Calculations on a film of CrB on InP (001) with r2SCAN with HSE06 band edges (remark: this method failed its lab check) yield an electron barrier of 0.17 eV and a hole barrier of 1.17 eV. Calculations on a film of MoN on β-Ga$_{2}$O$_{3}$ (010) with r2SCAN with HSE06 band edges (remark: this method failed its lab check) yield an electron barrier of 0.09 eV and a hole barrier of 4.10 eV. With r2SCAN+rVV10 with HSE06 band edges, we obtain for TiN (001) on a Sc$_{2}$O$_{3}$ (110) substrate an electron barrier of 1.39 eV. Calculations on a-Sc$_{0.5}$Si$_{0.5}$O$_{1.5}$N$_{0.17}$ in contact with 4H-SiC with r2SCAN with hybrid band edges (remark: a learned potential made the glass; this method failed a lab check: barrier for electrons) yield an electron barrier of 1.495 eV.